DFT results

Formula & Symmetry & Functional & Remark & Net moment [μB/formula unit] \\
\hline
Mn$_2$Cu$_5$O$_6$ & #162 & PBE+U & another spin order may be lower & 6.99 \\